crystal; space group; case; theory; remark; result
tetragonal barium molybdate(VI); -; +2.4% [100] uniaxial strain; DFT (r2SCAN); -; "energy relative to the unstrained cell 1.546 meV/atom; uniaxial stress, positive in tension 1.257 GPa"
HgNi; Pm-3m; -0.75% biaxial strain in the (001) plane; PET-MAD-S 1.6 (machine-learned potential); -; "energy relative to the unstrained cell 0.123 meV/atom; mean in-plane stress, positive in tension -0.142 GPa"
C5Si2TiV2; #156; -0.5% (0001) biaxial strain; DFT (r2SCAN); -; "energy relative to the unstrained cell 0.798 meV/atom; mean in-plane stress, positive in tension -2.132 GPa"
LaNiO2; #123; (001) biaxial strain, ε∥ = -2.4%, ε⊥ = 0; HSEsol; doubtful; "energy relative to the unstrained cell 21.38 meV/atom; mean in-plane stress, positive in tension -12.50 GPa"
Al5As4In2P3; #160; (0001) biaxial strain, ε∥ = +1%, ε⊥ = 0; DFT (r2SCAN); -; "energy relative to the unstrained cell 2.639 meV/atom; mean in-plane stress, positive in tension 1.774 GPa"
Sn3GeSi8; Cm; -2.25% uniaxial strain along [001], other dimensions held; GFN1-xTB (tight binding); -; "energy relative to the unstrained cell 3.705 meV/atom; uniaxial stress, positive in tension -1.985 GPa"
ordered In0.6Al0.4As0.4Sb0.6; #8; +1% (001) biaxial strain; DFT (r2SCAN); -; "energy relative to the unstrained cell 1.708 meV/atom; mean in-plane stress, positive in tension 0.911 GPa"
diamond (carbon); -; -2.4% [111] uniaxial strain; MS0; -; "energy relative to the unstrained cell 13.83 meV/atom; uniaxial stress, positive in tension -32.79 GPa"